Simulation summary

DFT (r2SCAN) run on Sr3In2Ga9 in Immm, No. 71 finished: N_4d(EF) of Sr in states/(eV·Sr atom) = 0.32, N_5s(EF) of In in states/(eV·In atom) = 0.085, N_5p(EF) of In in states/(eV·In atom) = 0.29, N_4s(EF) of Ga in states/(eV·Ga atom) = 0.068, N_4p(EF) of Ga in states/(eV·Ga atom) = 0.25
r2SCAN+rVV10 run on La2YMgTe5 in Cmc2_1, No. 36 finished: N_5d(EF) of La in states/(eV·La atom) = 0.64, N_4f(EF) of La in states/(eV·La atom) = 0.28, N_4d(EF) of Y in states/(eV·Y atom) = 0.59, N_5s(EF) of Te in states/(eV·Te atom) = 0.006, N_5p(EF) of Te in states/(eV·Te atom) = 0.040
r2SCAN+rVV10 run on PtTe2 in R-3m, No. 166 finished: N_5d(EF) of Pt in states/(eV·Pt atom) = 0.15, N_5s(EF) of Te in states/(eV·Te atom) = 0.007, N_5p(EF) of Te in states/(eV·Te atom) = 0.26
DFT (r2SCAN) run on HfFeGe in Pnma, No. 62 finished: N_5d(EF) of Hf in states/(eV·Hf atom) = 0.34, N_3d(EF) of Fe in states/(eV·Fe atom) = 0.36, N_4s(EF) of Ge in states/(eV·Ge atom) = 0.004, N_4p(EF) of Ge in states/(eV·Ge atom) = 0.068
DFT (r2SCAN) run on Sr2Ag3AuZn4 in P-4m2, No. 115 finished: N_4d(EF) of Sr in states/(eV·Sr atom) = 0.67, N_4d(EF) of Ag in states/(eV·Ag atom) = 0.037, N_5d(EF) of Au in states/(eV·Au atom) = 0.066, N_3d(EF) of Zn in states/(eV·Zn atom) = 0.005
DFT (r2SCAN) run on Sr2Pd3ZnSn4 in P-4m2, No. 115 finished: N_4d(EF) of Sr in states/(eV·Sr atom) = 0.41, N_4d(EF) of Pd in states/(eV·Pd atom) = 0.24, N_3d(EF) of Zn in states/(eV·Zn atom) = 0.012, N_5s(EF) of Sn in states/(eV·Sn atom) = 0.056, N_5p(EF) of Sn in states/(eV·Sn atom) = 0.50
r2SCAN+rVV10 run on LaPTe in P2_1/m, No. 11 finished: N_5d(EF) of La in states/(eV·La atom) = 0.10, N_4f(EF) of La in states/(eV·La atom) = 0.054, N_3p(EF) of P in states/(eV·P atom) = 0.24, N_5s(EF) of Te in states/(eV·Te atom) = 0.004, N_5p(EF) of Te in states/(eV·Te atom) = 0.34
DFT (r2SCAN) run on La3Ni4P4O2 in I4/mmm, No. 139 finished: N_5d(EF) of La in states/(eV·La atom) = 0.27, N_4f(EF) of La in states/(eV·La atom) = 0.053, N_3d(EF) of Ni in states/(eV·Ni atom) = 0.57, N_3p(EF) of P in states/(eV·P atom) = 0.36, N_2p(EF) of O in states/(eV·O atom) = 0.023
DFT (r2SCAN) run on SmZn in Pm-3m finished: N_5d(EF) of Sm in states/(eV·Sm atom) = 1.71, N_3d(EF) of Zn in states/(eV·Zn atom) = 0.024
DFT (r2SCAN) run on Sr2Ag6GaAl in C2/m, No. 12 finished: N_4d(EF) of Sr in states/(eV·Sr atom) = 0.40, N_4d(EF) of Ag in states/(eV·Ag atom) = 0.039, N_4s(EF) of Ga in states/(eV·Ga atom) = 0.038, N_4p(EF) of Ga in states/(eV·Ga atom) = 0.58, N_3p(EF) of Al in states/(eV·Al atom) = 0.59
DFT (r2SCAN) run on CeIr2B2 in Fddd, No. 70 finished: N_5d(EF) of Ce in states/(eV·Ce atom) = 0.65, N_4f(EF) of Ce in states/(eV·Ce atom) = 0.87, N_5d(EF) of Ir in states/(eV·Ir atom) = 0.28, N_2p(EF) of B in states/(eV·B atom) = 0.17
DFT (r2SCAN) run on Hf4Mn3Rh in P2/m, No. 10 finished: N_5d(EF) of Hf in states/(eV·Hf atom) = 0.73, N_3d(EF) of Mn in states/(eV·Mn atom) = 0.56, N_4d(EF) of Rh in states/(eV·Rh atom) = 0.46